DFT results

Crystal & Symmetry & Case & Theory & Remark & Result \\
\hline
Mg3AgIn2 & P4/mmm, #123 & - & DFT-r2SCAN & - & Ag 4d partial density of states at the Fermi level per eV per Ag atom 0.031; In 5s partial density of states at the Fermi level per eV per In atom 0.13; In 5p partial density of states at the Fermi level per eV per In atom 0.44 \\
LaFe4P12 & Im-3, #204 & - & DFT-r2SCAN & - & total magnetic moment per atom 0.0 μB per atom \\
PrSi2 & I41/amd, #141 & - & DFT-r2SCAN & - & CIELAB lightness 81; a* 1; b* 3; CIELAB chroma C* 4 \\
LiTlPb2I6 & R3, #146 & - & r²SCAN+rVV10 & - & atomic volume 41 Å³/atom \\
Rb2CrI5 & Cm & - & r²SCAN+U+rVV10 & - & density-of-states mass of conduction electrons 3.1 m_e; N_c at 300 K 1.3e+20 cm^-3; gap to the next-higher conduction band in the same spin channel 0.74 eV; effective mass of holes 0.98 m_e; density of states effective mass of holes 3.3 m_e; VB effective density of states at 300 K 1.5e+20 cm^-3 \\
C24H24MnN6O10 & P-1, #2 & - & r²SCAN+rVV10 & - & distance to the convex hull 302 meV atom⁻¹; E_coh 4.93 eV/atom; ρ 1.69 g/cm3 \\
Hf3Te2 & I4/mmm, #139 & - & r²SCAN+rVV10 & - & G-modulus 38.2 GPa; elastic modulus (E) 93.3 GPa; Poisson ratio 0.22; ρ 10.6 g/cm3; bulk modulus (K) 44.2 GPa; elastic anisotropy (universal index) 2.7 \\
Cr5B2P & I4/mcm & - & DFT-r2SCAN & - & G-modulus 163 GPa; elastic modulus (E) 375 GPa; Poisson ratio 0.15; ρ 6.45 g/cm3; bulk modulus (K) 179 GPa; elastic anisotropy (universal index) 0.04 \\
Ca4Sb2S & I-42d & +1% biaxial strain in the (001) plane & DFT-HSE06 & - & out-of-plane strain ε_⊥ for the (001) orientation -0.500 % \\
LaAg7Al5 & Imm2, #44 & - & DFT-r2SCAN & - & CIELAB lightness 84; a* -1; b* 4; CIELAB chroma C* 4 \\
K2UF6 & P-62m & (10-10) surface, 22.7 Å film & SevenNet-0 (machine-learned potential) & - & γ_surf 0.3 J m-2 \\
Co2Ti3Nb(PO4)6 & R3, #146 & - & DFT-HSE06 & - & theoretical band gap 1.5 eV \\
Cs2PbCl2At2 & I4/mmm, #139 & - & PET-MAD-S 1.6 (machine-learned potential) & - & bulk modulus K 14 GPa \\
Au4InSn2 & Pbam & - & DFT-HSE06 & doubtful: it includes the strain energy of another functional's geometry & enthalpy of formation -0.1 eV/atom \\
Hf3RuZn2 & P4/mmm, #123 & - & DFT-r2SCAN & - & single-crystal elastic constant C11 240 GPa; single-crystal elastic constant C12 106 GPa; single-crystal elastic constant C13 116 GPa; single-crystal elastic constant C33 184 GPa; single-crystal elastic constant C44 84.7 GPa; single-crystal elastic constant C66 92.0 GPa \\
La2YSnN & P4/mmm, #123 & - & vdW-DF & - & enthalpy of formation -1.1 eV/atom \\